First-principles data

Formula  Symmetry  Theory  Electronic density of states near the Fermi level (within about 0.2 eV) [states/eV per atom]
monoclinic intermetallic La4Ir2Rh  C2/m, #12  vdW-DF2  0.621